DFT results

According to DFT-r2SCAN, Mn1 V2 W1 (space group No. 123) has a field gradient Vzz (V) of 0.25 ×10²¹ V/m², a field gradient's asymmetry (V) of 0.00, a quadrupole coupling size (V) of 0.317 MHz, a highest NQR line (V) of 0.068 MHz, a field gradient Vzz (W) of 12.9 ×10²¹ V/m² and a field gradient's asymmetry (W) of 0.00.
At the DFT-r2SCAN level, Au1 Ba1 P1 Zn2 (space group No. 107) shows a field gradient Vzz (Ba) of 6.84 ×10²¹ V/m², a field gradient's asymmetry (Ba) of 0.00, a quadrupole coupling size (Ba) of 39.0 MHz, a highest NQR line (Ba) of 19.5 MHz, a field gradient Vzz (Zn) of 2.73 ×10²¹ V/m² and a field gradient's asymmetry (Zn) of 0.33.
At the DFT-r2SCAN level, Ag2 Cd1 In2 (space group No. 12) shows a field gradient Vzz (Ag) of -1.26 ×10²¹ V/m², a field gradient's asymmetry (Ag) of 0.26, a field gradient Vzz (Cd) of 12.9 ×10²¹ V/m², a field gradient's asymmetry (Cd) of 0.01, a field gradient Vzz (In) of -10.2 ×10²¹ V/m² and a field gradient's asymmetry (In) of 0.02.
At the DFT-r2SCAN level, Mo2 Ta1 W1 (space group No. 71) shows a field gradient Vzz (Ta) of 4.95 ×10²¹ V/m², a field gradient's asymmetry (Ta) of 0.05, a quadrupole coupling size (Ta) of 380 MHz, a highest NQR line (Ta) of 81.3 MHz, a field gradient Vzz (W) of -2.62 ×10²¹ V/m² and a field gradient's asymmetry (W) of 0.83.
At the DFT-r2SCAN level, L12 Mg3In (space group Pm-3m) shows a field gradient Vzz (Mg) of -0.15 ×10²¹ V/m², a field gradient's asymmetry (Mg) of 0.00, a quadrupole coupling size (Mg) of 0.729 MHz, a highest NQR line (Mg) of 0.219 MHz and a field gradient Vzz (In) of 0.00 ×10²¹ V/m².
According to DFT-r2SCAN, Mg1 Sb1 Zr1 (space group No. 129) has a field gradient Vzz (Mg) of -1.72 ×10²¹ V/m², a field gradient's asymmetry (Mg) of 0.00, a quadrupole coupling size (Mg) of 8.26 MHz, a highest NQR line (Mg) of 2.48 MHz, a field gradient Vzz (Zr) of 2.47 ×10²¹ V/m² and a field gradient's asymmetry (Zr) of 0.00.
At the DFT-r2SCAN level, Mg1 Pd4 Zr3 (space group No. 139) shows a field gradient Vzz (Mg) of 0.31 ×10²¹ V/m², a field gradient's asymmetry (Mg) of 0.00, a quadrupole coupling size (Mg) of 1.51 MHz, a highest NQR line (Mg) of 0.454 MHz, a field gradient Vzz (Pd) of 1.15 ×10²¹ V/m² and a field gradient's asymmetry (Pd) of 0.80.
At the r2SCAN+U level, cubic perovskite LaCrO₃ shows a field gradient Vzz (La) of 0.00 ×10²¹ V/m², a field gradient Vzz (Cr) of 0.00 ×10²¹ V/m², a field gradient Vzz (O) of 3.36 ×10²¹ V/m², a field gradient's asymmetry (O) of 0.00, a quadrupole coupling size (O) of 2.08 MHz and a highest NQR line (O) of 0.623 MHz.
According to r2SCAN+rVV10, CaSnSiS4 (space group P21/m) has a field gradient Vzz (Si) of -1.59 ×10²¹ V/m² and a field gradient's asymmetry (Si) of 0.29.
At the DFT-r2SCAN level, NaCr₂CmO₈ (space group No. 119) shows a field gradient Vzz (Na) of 0.51 ×10²¹ V/m², a field gradient's asymmetry (Na) of 0.00, a quadrupole coupling size (Na) of 1.27 MHz and a highest NQR line (Na) of 0.636 MHz.
According to r2SCAN+U, Np3 O12 Pa1 Rb2 (space group No. 2) has a field gradient Vzz (Rb) of 1.15 ×10²¹ V/m², a field gradient's asymmetry (Rb) of 0.09, a quadrupole coupling size (Rb) of 3.72 MHz and a highest NQR line (Rb) of 1.86 MHz.
At the r2SCAN+U level, Ca2 Cr5 La8 O30 Ti5 (space group No. 2) shows a field gradient Vzz (Ca) of 2.07 ×10²¹ V/m², a field gradient's asymmetry (Ca) of 0.70, a quadrupole coupling size (Ca) of 2.04 MHz and a highest NQR line (Ca) of 0.414 MHz.
At the DFT-r2SCAN level, Ga2 Pd1 Rh1 Sr1 (space group No. 129) shows a field gradient Vzz (Pd) of 7.97 ×10²¹ V/m², a field gradient's asymmetry (Pd) of 0.00, a quadrupole coupling size (Pd) of 127 MHz and a highest NQR line (Pd) of 38.1 MHz.
According to r2SCAN+U, Ca1 Mo1 O3 (space group No. 14) has a field gradient Vzz (Ca) of -1.95 ×10²¹ V/m², a field gradient's asymmetry (Ca) of 0.48, a quadrupole coupling size (Ca) of 1.93 MHz and a highest NQR line (Ca) of 0.403 MHz.
According to r2SCAN+U, Mg14 Mn1 O16 Zn1 (space group No. 47) has a field gradient Vzz (Zn) of -2.28 ×10²¹ V/m², a field gradient's asymmetry (Zn) of 0.64, a quadrupole coupling size (Zn) of 6.73 MHz, a highest NQR line (Zn) of 1.89 MHz, a field gradient Vzz (Mn) of -1.90 ×10²¹ V/m² and a field gradient's asymmetry (Mn) of 0.09.
According to r2SCAN+rVV10, Br5 In1 Pb1 Zn1 (space group No. 15) has a field gradient Vzz (In) of 6.33 ×10²¹ V/m², a field gradient's asymmetry (In) of 0.51, a quadrupole coupling size (In) of 118 MHz and a highest NQR line (In) of 19.3 MHz.